First-principles data

## Hf3Ti3Ge2B [P-62m], partner: sapphire(0001)
r2SCAN meta-GGA results
interfacial work of adhesion to the α-alumina (0001) surface, computed with r2SCAN: 1.46 J m-2
wetting ratio on sapphire(0001) (r2SCAN): 0.30
γ_int with α-Al₂O₃(0001) (r2SCAN): 2.81 J m-2